Computed values

Q: What does r²SCAN give for pre-perovskite PbTiO3 (space group I4/m)?
A: The frequency of the strongest IR mode is 433 cm-1, the intensity of the strongest IR band is 1480 km/mol, the ΣI_IR is 7034 km/mol and the ωLO,max is 819 cm-1.